Simulation summary

| Crystal | Symmetry | System | Method | Remark | r2SCAN E_act for surface dissociation of H₂O (gas-phase initial state) [eV] |
|---|---|---|---|---|---|
| Ga4GeAs3 | P-43m | (110) surface | DFT (r2SCAN) | on the GaAs side of (110), with the saddle 0.05 eV below the gas | 0.00 |
| Zr₂InN | P6₃/mmc | (0001) surface plane | DFT (r2SCAN) | on the Zr side of (0001), with the saddle 0.73 eV below the gas | 0.00 |
| CrCoAs | P6̄2m | (112̄1) surface plane | DFT (r2SCAN) | on the CoAs side of (11−21), with the saddle 0.19 eV below the gas | 0.00 |